First-principles data

| Compound | Symmetry | Functional | Remark | Result |
|---|---|---|---|---|
| CuSiS3 | Pmma | r2SCAN+D3(BJ) | - | unit-cell volume 201.8 Å³; number of formula units Z 2 |
| Au₅In | C2/m | r2SCAN meta-GGA | - | unit cell volume 217.1 Å³; number of formula units Z 2; volume per atom 18.09 Å³ |
| Zr₃Nb₃Ga₂ | Pmm2 | DFT (PBEsol) | - | unit cell volume (Z = 1) 146.4 Å³ |
| BaOBr | C2/m | r2SCAN+D3(BJ) | - | cell volume (Z = 4) 308.3 Å³; volume per atom 25.69 Å³ |
| FeOs₃In₁₂ | Amm2 | r2SCAN meta-GGA | - | unit cell volume 714.3 Å³; number of atoms in the cell 32 |
| Cu2HgSnS4 | C2 | PET-OMat-S (machine-learned potential) | - | unit cell volume 350.0 Å³; number of formula units Z 2 |
| Hf₂AsO₂Cl | P2₁ | MACE-MPA-0+D3(BJ) (machine-learned potential) | - | unit cell volume (Z = 2) 188.0 Å³ |
| Pb₂ZrTaO₆ | Fm3̄m | HSE06 hybrid DFT | - | unit cell volume (40 atoms) 552.0 Å³ |
| VCo4Be3 | P4/mmm | r2SCAN meta-GGA | - | unit cell volume (8 atoms) 74.00 Å³ |
| Cu₂HgSnTe₄ | Fmm2 | r2SCAN meta-GGA | - | unit cell volume (Z = 4) 970.2 Å³ |
| Ca₂Rh | I4/mmm | optB88-vdW | - | unit cell volume (6 atoms) 155.2 Å³; volume per atom 25.87 Å³ |
| TlCl | Pm-3m | RPBE | - | unit cell volume 66.18 Å³; number of atoms in the cell 2; volume per atom 33.09 Å³ |
| Pb2SnS2Te | P3m1 | r2SCAN meta-GGA | - | unit cell volume 171.2 Å³; number of atoms in the cell 6 |
| Ti₄AuIn₃ | P4/mmm | PET-OMAD-S (machine-learned potential) | - | cell volume (Z = 1) 143.2 Å³; volume per atom 17.89 Å³ |
| C₁₆H₁₀HgN₄O₂ | P1̄ | HSE06+D3 | - | unit-cell volume (33 atoms) 347.8 Å³ |
| Li₃SbAs₂O₉ | P3̄ | r2SCAN+rVV10 | - | volume of the unit cell (30 atoms) 299.1 Å³ |
| SnBi | Fm3̄m | PET-OMat-S (machine-learned potential) | - | conventional cell volume 256.6 Å³; number of atoms in the cell 8; volume per atom 32.08 Å³ |
| PrRu2B2 | Fddd | r2SCAN meta-GGA | - | unit cell volume 597.2 Å³; number of formula units Z 8 |
| delafossite LaCuO₂ | R3̄m | MACE-MPA-0 (machine-learned potential) | - | cell volume V (hexagonal axes, 12 atoms) 221.1 Å³; volume per atom 18.42 Å³ |
| HgThSe2 | Amm2 | HSEsol | - | unit cell volume 195.4 Å³; number of atoms in the cell 8 |
| LiMgCr₂O₇ | P1 | r2SCAN+U | - | unit-cell volume 131.6 Å³; number of formula units Z 1 |
| CoGa₂ | I4/mmm | r2SCAN+rVV10 | - | conventional cell volume 174.0 Å³; number of atoms in the cell 12; volume per atom 14.50 Å³ |
| Sn₄SSeTe₂ | P4/mmm | SevenNet-l3i5 (machine-learned potential) | - | conventional cell volume 236.3 Å³; number of atoms in the cell 8 |
| Cu2Fe5S8 | P-4m2 | r2SCAN meta-GGA | - | cell volume (15 atoms) 305.7 Å³; volume per atom 20.38 Å³ |
| C25H23NO | C2 | rVV10 | - | unit cell volume 1828 Å³; number of formula units Z 4 |
| PbB₂O₄ | R3c | r2SCAN meta-GGA | - | volume of the unit cell (hexagonal axes) 1599 Å³; number of atoms in the cell 126 |
| BaAc₂Mn₂O₇ | I4/mmm | r2SCAN+U | - | unit-cell volume 337.0 Å³; number of atoms in the cell 24 |
| Rb₂V₂Br₅Cl | Amm2 | r2SCAN meta-GGA | not the ground state | volume of the conventional unit cell 607.2 Å³; number of formula units Z 2; volume per atom 30.36 Å³ |
| LaYbSb | I4/mmm | r2SCAN+rVV10 | - | conventional cell volume (Z = 4) 370.7 Å³; volume per atom 30.89 Å³ |
| Sr₃SiO₅ | I4/mcm | DFT (PBEsol) | - | unit-cell volume (Z = 4) 501.2 Å³ |
| YTaO₄ | P4̄m2 | DFT (PBEsol) | - | volume of the unit cell (6 atoms) 67.18 Å³ |
| La₃BiS₆ | R3̄ | r2SCAN meta-GGA | - | unit cell volume (hexagonal axes) 1786 Å³; number of atoms in the cell 60 |